Computed values

MnO2 in No. 227 by HSE06 (remark: not the ground state) -> unit-cell volume 517.6 Å³, number of atoms in the cell 48
SnPbSi2 in No. 156 by WC -> unit-cell volume (4 atoms) 114.7 Å³
Ni10O11 in C2/m by r2SCAN+U -> unit-cell volume 420.0 Å³, number of atoms in the cell 42
CoNi8 in Cmcm by r2SCAN -> unit-cell volume 382.3 Å³, number of formula units Z 4, volume per atom 10.62 Å³